Simulation summary

With r²SCAN, we obtain for Na2HgSnSe2S2 [C2] a longitudinal sound velocity vl (polycrystalline) of 2.948 km s⁻¹, an aggregate shear-wave velocity VS of 1.317 km s⁻¹ and an elastic-constant Debye temperature TD of 144.4 K.
Calculations on Na3LuO3 [Pm-3m] with r²SCAN yield a mean κ_lat (T = 300 K) of 13.56 W/mK and an average κL at 300 K (isotopically pure) of 13.56 W/mK.
Calculations on tetragonal PtCuAu₂ [P4mm, no. 99] with r²SCAN yield a D(EF) of 0.34 per eV per atom.
With HISS, we obtain for Na2AgBi [Cmcm] a theoretical energy band gap of 1.0 eV.
When TlCl (Pm-3m) is measured, the formation enthalpy is -204.1 kJ/mol (298 K). With r²SCAN+rVV10, we obtain for B2 TlCl a formation energy per atom of -1.2 eV atom⁻¹.
Calculations on orthorhombic Sc₁₂Cu₅Bi [Immm, no. 71] with r²SCAN yield a NN Cu–Cu separation of 2.37 Å, a nearest-neighbour bond length d(Sc–Cu) of 2.54 Å and a nearest-neighbour bond length d(Sc–Bi) of 3.18 Å.
Calculations on monoclinic Ca₂CuIn₃ [Cm, no. 8] with r²SCAN yield a CIELAB lightness L* of 83, a CIELAB a* of -2, a CIE 1976 b* coordinate of 5 and a CIELAB chroma of 5.
With r²SCAN, we obtain for Ga4B3P7 [R3m] (on the lattice of Ga4B3As7) an average nearest-neighbor distance ⟨dNN⟩ of 2.192 Å and an average first-shell bond length around the P site of 2.283 Å.